First-principles data

We ran HSE on BiCoHf$_3$ in P2$_1$/m and found that its volume of the conventional unit cell is 208.3 Å³ and its number of atoms in the cell is 10. When NiTa in P4/nmm is calculated with AM05, the cell volume (4 atoms) is 56.09 Å³. When Cd$_2$SnTe$_3$ in Ama2 is calculated with r²SCAN, the cell volume V is 704.4 Å³ and the number of formula units Z is 4. When alpha-VIr in Cmmm is calculated with rVV10, the unit cell volume (Z = 4) is 113.1 Å³. We ran r²SCAN on AlCoFe in P6$_3$/mmc (remark: doubtful) and found that its conventional cell volume (6 atoms) is 72.37 Å³. When Cu$_5$Ni in P$\bar{6}$m2 is calculated with GGA-PBEsol, the unit cell volume (Z = 1) is 66.78 Å³. When Ca$_5$SrBa in C2/c is calculated with r²SCAN, the cell volume V (Z = 4) is 1366 Å³ and the volume per atom is 48.80 Å³. We ran EAM (force field) on PtCo in P$\bar{1}$ and found that its volume of the conventional unit cell is 51.49 Å³ and its number of atoms in the cell is 4. When ZnCaSi in P6$_3$/mmc is calculated with r²SCAN, the unit cell volume is 255.2 Å³, the number of formula units Z is 4 and the volume per atom is 21.27 Å³. We ran r²SCAN on Ga$_7$Fe$_5$ in I4mm and found that its unit-cell volume is 366.9 Å³, its number of atoms in the cell is 24 and its volume per atom is 15.29 Å³. We ran PET-OMat-S (machine-learned potential) on Pb$_5$SSe$_4$ in I4/mmm and found that its cell volume is 589.0 Å³ and its number of formula units Z is 2. When ZnDyCsTe$_3$ in Cmcm is calculated with r2SCAN+rVV10, the volume of the unit cell (24 atoms) is 850.1 Å³ and the volume per atom is 35.42 Å³.